At the r2SCAN level, trigonal Zr3C2N (P-3m1) shows an E_above_hull of 2 meV/atom, a cohesive energy E_c of 7.55 eV/atom, an electronic density of states at the Fermi level N(E_F) of 0.17 per eV per atom, a bare electronic specific heat coefficient γ of 2.40 mJ/(mol K²) and a density ρ of 6.76 g/cm3.
According to r2SCAN, hexagonal Sr4Mn3Ge3O15 (P63/m) has an E_above_hull of 0.0 meV/atom, a cohesive energy E_c of 5.31 eV/atom, an electronic density of states at the Fermi level N(E_F) of 0.16 per eV per atom, a bare electronic specific heat coefficient γ of 9.2 mJ/(mol K²) and a density ρ of 4.84 g/cm3.
At the r2SCAN level, Sc2Cu2Zn (Immm) shows an E_above_hull of 25 meV/atom, a cohesive energy E_c of 3.75 eV/atom, an electronic density of states at the Fermi level N(E_F) of 0.76 per eV per atom, a bare electronic specific heat coefficient γ of 8.95 mJ/(mol K²) and a density ρ of 5.62 g/cm3.
According to r2SCAN, NiGa4 (Im-3m) has an E_above_hull of 119 meV/atom, a cohesive energy E_c of 3.31 eV/atom, an electronic density of states at the Fermi level N(E_F) of 0.45 per eV per atom, a bare electronic specific heat coefficient γ of 5.30 mJ/(mol K²) and a density ρ of 6.64 g/cm3.
At the r2SCAN level, orthorhombic CaPtZn2 (Pnma) shows an E_above_hull of 2 meV/atom, a cohesive energy E_c of 3.36 eV/atom, an electronic density of states at the Fermi level N(E_F) of 0.44 per eV per atom, a bare electronic specific heat coefficient γ of 4.16 mJ/(mol K²), a density ρ of 7.99 g/cm3 and a formation energy with SOC of -0.667 eV/atom.
At the r2SCAN level, Hf2ZnIn (P4/mmm) shows an E_above_hull of 63 meV/atom, a cohesive energy E_c of 4.35 eV/atom, an electronic density of states at the Fermi level N(E_F) of 0.69 per eV per atom, a bare electronic specific heat coefficient γ of 6.52 mJ/(mol K²), a density ρ of 11.38 g/cm3 and a formation energy with SOC of -0.203 eV/atom.
According to r2SCAN, rhombohedral ScInO (R-3m) has an E_above_hull of 102 meV/atom, a cohesive energy E_c of 5.31 eV/atom, an electronic density of states at the Fermi level N(E_F) of 0.44 per eV per atom, a bare electronic specific heat coefficient γ of 3.09 mJ/(mol K²) and a density ρ of 5.52 g/cm3.
According to r2SCAN, monoclinic Cu3AsSe2S2 (C2) has an E_above_hull of 24 meV/atom, a cohesive energy E_c of 3.42 eV/atom, an electronic density of states at the Fermi level N(E_F) of 0.14 per eV per atom, a bare electronic specific heat coefficient γ of 2.72 mJ/(mol K²) and a density ρ of 5.14 g/cm3.
At the r2SCAN+rVV10 level, rhombohedral Sr2NiRh (R3m) shows an E_above_hull of 0.0 meV/atom, a cohesive energy E_c of 3.80 eV/atom, an electronic density of states at the Fermi level N(E_F) of 1.13 per eV per atom, a bare electronic specific heat coefficient γ of 10.64 mJ/(mol K²) and a density ρ of 4.65 g/cm3.
According to r2SCAN, orthorhombic AgAu2Zn (Cmmm) has an E_above_hull of 36 meV/atom, a cohesive energy E_c of 2.92 eV/atom, an electronic density of states at the Fermi level N(E_F) of 0.26 per eV per atom, a bare electronic specific heat coefficient γ of 2.48 mJ/(mol K²), a density ρ of 14.16 g/cm3 and a formation energy with SOC of -0.128 eV/atom.
According to r2SCAN, tetragonal AmNi2GeP (I4mm) has an E_above_hull of 0.0 meV/atom, a cohesive energy E_c of 4.54 eV/atom, an electronic density of states at the Fermi level N(E_F) of 0.71 per eV per atom, a bare electronic specific heat coefficient γ of 8.40 mJ/(mol K²), a density ρ of 9.95 g/cm3 and a formation energy with SOC of -0.789 eV/atom.
According to r2SCAN, orthorhombic Ni8Al2P (Immm) has an E_above_hull of 92 meV/atom, a cohesive energy E_c of 4.75 eV/atom, an electronic density of states at the Fermi level N(E_F) of 0.53 per eV per atom, a bare electronic specific heat coefficient γ of 13.8 mJ/(mol K²) and a density ρ of 7.48 g/cm3.
According to r2SCAN, Ca3AgGa2 (P4/mmm) has an E_above_hull of 43 meV/atom, a cohesive energy E_c of 2.88 eV/atom, an electronic density of states at the Fermi level N(E_F) of 0.47 per eV per atom, a bare electronic specific heat coefficient γ of 6.72 mJ/(mol K²) and a density ρ of 4.15 g/cm3.
At the r2SCAN level, Ta2NbW3 (Cmmm) shows an E_above_hull of 21 meV/atom, a cohesive energy E_c of 7.78 eV/atom, an electronic density of states at the Fermi level N(E_F) of 0.72 per eV per atom, a bare electronic specific heat coefficient γ of 10.14 mJ/(mol K²), a density ρ of 16.59 g/cm3 and a formation energy with SOC of -0.072 eV/atom.
At the r2SCAN level, Sc6Ni2Si (Immm) shows an E_above_hull of 39 meV/atom, a cohesive energy E_c of 4.66 eV/atom, an electronic density of states at the Fermi level N(E_F) of 0.68 per eV per atom, a bare electronic specific heat coefficient γ of 14.49 mJ/(mol K²) and a density ρ of 3.97 g/cm3.
According to r2SCAN, rhombohedral Sc2CoNi3 (R-3m) has an E_above_hull of 44 meV/atom, a cohesive energy E_c of 4.85 eV/atom, an electronic density of states at the Fermi level N(E_F) of 0.60 per eV per atom, a bare electronic specific heat coefficient γ of 8.52 mJ/(mol K²) and a density ρ of 6.67 g/cm3.